trigonal YInSn (space group No. 156) was studied in DFT-r2SCAN, where its nearest neighbours (In–Sn) equals 2.86 Å and its nearest neighbours (Y–In) equals 3.12 Å.
Within r²SCAN+rVV10, the (011̄2) surface of rhombohedral caesium nitrate (space group No. 160) (remark: may be polar) is found to have a surface energy of 0.3 J/m².
Within DFT (LDA), tetragonal UCoP₂ (space group No. 139) is found to have a density of states within about 0.2 eV of the Fermi level of 1.572 states/eV per atom, a spin polarisation near the Fermi level of 15.77 % and a largest spin moment on one atom of 0.480 μB.
Within DFT-PBEsol, Sc8Zr2ZnHg (space group I4/mmm) is found to have a bulk modulus of 68 GPa.
Within DFT-r2SCAN, tetragonal In₄Ga₅Sn (space group No. 129) is found to have a formation energy of 0.1 eV per atom.
monoclinic CsTiBr₃ (space group No. 12) was studied in r²SCAN+U+rVV10, where its nearest neighbours (Ti–Br) equals 2.69 Å and its nearest neighbours (Cs–Br) equals 3.78 Å.
Y6CoRh5 (space group Cmmm) was studied in DFT-r2SCAN, where its magnetic moment equals 0.0 μB per atom.
Within DFT-r2SCAN, the (0001) surface of hexagonal Sr₂Mg₁₇ (space group No. 194) (top layer Mg, then 3 Mg) is found to have a work function of 3.8 eV.
tetragonal YPt₂AlSi (space group No. 129) was studied in DFT-r2SCAN, where its states at the Fermi level equals 0.52 per eV per atom.
Within DFT-r2SCAN, tetragonal Pt₉Zn₂In (space group No. 123) is found to have a permittivity at 633 nm (ε1) of 3.0 and a permittivity at 633 nm (ε2) of 35.
Within rSCAN, Mg2CuGaSe4 (space group I-42m) (+0.8% uniaxial strain along [110]) is found to have a theoretical band gap of 1.4 eV.
Within DFT-PBEsol, monoclinic Sr₂Ge₄Sb₃As (space group No. 8) is found to have a bulk modulus of 48 GPa.
Within DFT-HSE06, orthorhombic RuTa₃Se₈ (space group No. 44) is found to have a sizes of the largest moments within atomic spheres (Ta) of 0.40 μB.
Within DFT-r2SCAN, orthorhombic MgCoGa₄ (space group No. 51) is found to have a mean Bader basin volume (Mg) of 6.8 Å³, a mean Bader basin volume (Co) of 15.0 Å³ and a mean Bader basin volume (Ga) of 18.2 Å³.
Within DFT-r2SCAN, trigonal CsSrBiBr₆ (space group No. 149) (-0.8% biaxial strain in the (11-20) plane) (remark: without LO-TO splitting) is found to have a highest zone-center phonon of 159 cm⁻¹.
Within DFT-r2SCAN, MnFe3Co4 (space group Im-3m) is found to have a states at the Fermi level of 0.17 per eV per atom.